## Ag2AuSnSe4 [I-42m, No. 121]
r2SCAN+rVV10 results
unscreened intraband plasma energy: 2.65 eV
first (lowest) plasmon energy: 13.76 eV
absorptance averaged over the solar spectrum in the opaque limit: 70 %
T_vis of a 10 nm film: 67 %
width of the photon-energy range with hyperbolic dispersion: 0.00 eV
interband ε_2 averaged over 800–2500 nm: 7.1

## Hf3Re2Zn [P4/mmm, No. 123]
r2SCAN results
unscreened intraband plasma energy: 4.50 eV
minimum Drude plasma frequency over polarization directions: 4.22 eV
first (lowest) plasmon energy: 15.60 eV
absorptance averaged over the solar spectrum in the opaque limit: 50 %
T_vis of a 10 nm film: 29 %
width of the photon-energy range with hyperbolic dispersion: 0.00 eV